Computed values

Nb$_{13}$B$_{2}$N$_{5}$ (P3, No. 143) | r²SCAN | cell volume V: 807.6 Å³ | number of formula units Z: 3
Sn$_{2}$Au$_{2}$La (I4/mmm, No. 139) | r²SCAN | cell volume V: 245.1 Å³ | number of atoms in the cell: 10 | volume per atom: 24.51 Å³